First-principles data

Within HSE06, selenium substituting for phosphorus in Pt2BaP3 (No. 14) (reduced coordinates (0.07, 0.12, 0.57), position 4e) is found to have a transition level above valence band (+1/0) of 0.46 eV and a transition level below conduction band (+1/0) of 0.01 eV.